NbPdSi (space group Pnma) by DFT-r2SCAN -> enthalpy of formation -0.71 eV/atom
BeMn2O7Si2 (space group P-421m) by DFT-r2SCAN -> enthalpy of formation -2.60 eV/atom